According to PBEsol, CaPb3 [Pm-3m] has a cell volume of 114.7 Å³ and a number of atoms in the cell of 4.